Task: estimate the r2SCAN+rVV10 result for a cubic LuPd(100)/cubic Co(100) junction, lattice match 3.
Answer: work of separation per unit area 3.39 J/m², shortest nearest-neighbor distance across the interface 2.61 Å and contact potential difference 0.0428 eV

Task: estimate the r2SCAN+rVV10 result for F-43m ZnTe(110) on P42/mnm MgF2(110).
Answer: work of separation per unit area 0.21 J/m², shortest nearest-neighbor distance across the interface 2.29 Å and interface dipole potential step ΔV 0.23 eV

Task: estimate the r2SCAN+rVV10 result for a cubic GaSb(111)A/hexagonal WSe2(0001) junction.
Answer: work of separation per unit area 0.329 J/m², shortest nearest-neighbor distance across the interface 3.46 Å and interface dipole potential step ΔV 0.128 eV

Task: estimate the r2SCAN+rVV10 result for Au(001) on Mg-ended KMgF3(001) (cubic perovskite structure) (remark: this method failed a lab check: a work of adhesion's change between two substrates).
Answer: interface separation energy 0.51 J/m², adhesion energy Wad (capped at twice the metal's surface energy) 0.51 J/m² and wetting angle θ 129 °

Q: What does r2SCAN+rVV10 give for a tetragonal CoPt(100)/cubic CeO2(110) junction (remark: this method failed a lab check: work of separation)?
A: The work of separation per unit area is 2.42 J/m².

Q: What does r2SCAN+rVV10 give for a cubic Cr(111)/rhombohedral Sb2Te3(0001) junction (remark: this method failed a lab check: work of separation)?
A: The work of separation per unit area is 1.96 J/m².

Task: estimate the r2SCAN+rVV10 result for a rhombohedral BaTiF6(01-12)/cubic CdSe(110) junction.
Answer: work of separation per unit area 0.27 J/m², shortest nearest-neighbor distance across the interface 2.36 Å and interface dipole potential step ΔV -0.26 eV

Q: What does r2SCAN+rVV10 give for Fm-3m Ag(100) on Fm-3m VN(100)?
A: The work of separation per unit area is 1.50 J/m², the shortest nearest-neighbor distance across the interface is 2.38 Å and the contact potential difference is 0.506 eV.